| Formula | Space group | Theory | Remark | Result |
|---|---|---|---|---|
| In4Al2NSbAs4 | Pm | r²SCAN | - | volume of the conventional unit cell 300.3 Å³; number of formula units Z 1; volume per atom 25.03 Å³ |
| CuAu-ordered InGaP₂ | - | PET-OMat-S (machine-learned potential) | - | volume of the conventional unit cell (4 atoms) 94.24 Å³ |
| Sr₄HgSi | I4mm | r²SCAN | - | volume of the conventional unit cell 444.7 Å³; number of formula units Z 2 |
| MgTaCo₂ | P4/mmm | HSE06 | doubtful | volume of the conventional unit cell 60.25 Å³; number of atoms in the cell 4 |
| LaY₂Sn | P4mm | LDA | - | volume of the conventional unit cell 113.0 Å³; number of atoms in the cell 4 |
| Cd₄SSe₃ | Cm | PBEsol | - | volume of the conventional unit cell 434.0 Å³; number of atoms in the cell 16; volume per atom 27.13 Å³ |
| SrAc2MoO6 | P21/c | r²SCAN+U | - | volume of the conventional unit cell (Z = 2) 313.4 Å³ |
| Mg₃Sn₂Se₅ | R3̄m | r²SCAN+D3(BJ)-ATM | - | volume of the conventional unit cell (hexagonal axes, 30 atoms) 693.0 Å³; volume per atom 23.10 Å³ |
| K₂HgF₆ | Fm3̄m | PET-MAD-S 1.6 (machine-learned potential) | - | volume of the conventional unit cell 578.7 Å³; number of formula units Z 4 |
| InGaMgO4 | R3m | PBEsol | - | volume of the conventional unit cell (hexagonal axes) 245.3 Å³; number of atoms in the cell 21 |
| KLiBe₂As₂ | P3̄m1 | PBEsol | - | volume of the conventional unit cell 109.1 Å³; number of atoms in the cell 6; volume per atom 18.19 Å³ |
| Sr₂HfSnO₆ | I4/m | SevenNet-l3i5 (machine-learned potential) | - | volume of the conventional unit cell 276.9 Å³; number of formula units Z 2 |
| TiW3Al2C2 | P3m1 | r²SCAN | - | volume of the conventional unit cell 105.8 Å³; number of atoms in the cell 8 |
| beta-Ti₃Au | Pm3̄n | r²SCAN | - | volume of the conventional unit cell (8 atoms) 131.4 Å³ |
| Ti₄SiP | P4/mcc | r²SCAN | - | volume of the conventional unit cell (12 atoms) 179.5 Å³ |
| SrCuGaP₂ | Imma | r²SCAN | - | volume of the conventional unit cell 777.2 Å³; number of atoms in the cell 40 |
| Hf4Ta4MnFe7 | P-43m | PBEsol | - | volume of the conventional unit cell 228.9 Å³; number of formula units Z 1; volume per atom 14.31 Å³ |
| CsK2CuO2 | P42/m | r²SCAN | - | volume of the conventional unit cell 279.7 Å³; number of atoms in the cell 12 |
| Ac₂NiNpO₈ | P1̄ | r²SCAN+U | - | volume of the conventional unit cell 180.4 Å³; number of formula units Z 1 |
| Ti₂Zr₃WC₃ | P3m1 | HSE12s+SOC | - | volume of the conventional unit cell (9 atoms) 134.5 Å³ |
| Mg₅RhCu | P4/mmm | r²SCAN+SOC | - | volume of the conventional unit cell 132.2 Å³; number of atoms in the cell 7 |
| AuF | Fm3̄m | PBEsol | - | volume of the conventional unit cell (8 atoms) 119.6 Å³; volume per atom 14.95 Å³ |
| AuPTeI | Pmc2₁ | optB88-vdW | - | volume of the conventional unit cell (8 atoms) 226.4 Å³ |
| GdZnPO | R3̄m | PBEsol | - | volume of the conventional unit cell (hexagonal axes, 24 atoms) 393.0 Å³; volume per atom 16.37 Å³ |